First-principles data

r2SCAN+rVV10 run on monoclinic Nb3AsTeI5 (space group Pm, #6) finished: density = 5.46 g/cm³, energy above the lowest-energy combination of other phases = 95 meV per atom, cohesion energy = 3.90 eV atom⁻¹
r2SCAN+rVV10 run on tetragonal NaPb2Sn (space group P4/mmm, #123) finished: density = 8.32 g/cm³, energy above the lowest-energy combination of other phases = 26 meV per atom, cohesion energy = 2.83 eV atom⁻¹, DOS(E_F) = 0.52 per eV per atom